DFT results

We ran r2SCAN on UB4 (P4/mbm) and found that its energy release (−ΔE) for reaction with water ice is 1.68 eV per molecule.